Computed values

Within r²SCAN+rVV10, Rb₂Th₂S₅ [Cmce] is found to have a m*_DOS (electrons) of 1.2 m_0, an electron effective density of states (Nc) at room temperature of 3.2e+19 cm^-3, an energy distance from the lowest conduction band to the next of 1.12 eV, an effective mass of holes of 1.1 m_0, a hole DOS effective mass of 3.4 m_0 and a VB effective density of states at room temperature of 1.6e+20 cm^-3.